Calculated properties

formula & symmetry & method & result \\
\hline
Al$_{3}$Cu$_{2}$CoZrScLi & Pm, #6 & HISS+SOC & cell volume (Z = 1) 141.7 Å³ \\
Cu2ZnO4 & I41/a & r2SCAN meta-GGA & cell volume 285.0 Å³; number of formula units Z 4 \\
intermetallic CaZn$_{10}$Al$_{2}$ & Fmmm, #69 & r2SCAN meta-GGA & cell volume (52 atoms) 820.0 Å³ \\
Al$_{3}$InAsSb$_{3}$ & R3m, #160 & r2SCAN meta-GGA & cell volume (hexagonal axes) 700.2 Å³; number of formula units Z 3; volume per atom 29.17 Å³ \\